| Compound | Symmetry | Theory | Electron effective mass [mₑ] |
|---|---|---|---|
| C<sub>14</sub>H<sub>16</sub>N<sub>6</sub>NiO<sub>4</sub>S<sub>2</sub> | P-1 | r²SCAN+rVV10 | 4.10 |
| K3ReH6 | Fm-3m | r²SCAN | 4.70 |
| Na<sub>2</sub>LaPrS<sub>4</sub> | P2/m | r²SCAN+rVV10 | 0.62 |
| RbIn<sub>4</sub>I<sub>5</sub> | I4/m | r²SCAN | 0.40 |